Simulation summary

## SrPbBa₂Ti₄O₁₂ (I4/mmm, tetragonal)
PBEsol results
volume of the conventional unit cell (40 atoms): 488.5 Å³

## Na₃W₂Mo₂O₁₃ (I4/mmm, tetragonal)
PBEsol results
volume of the unit cell (Z = 2): 507.6 Å³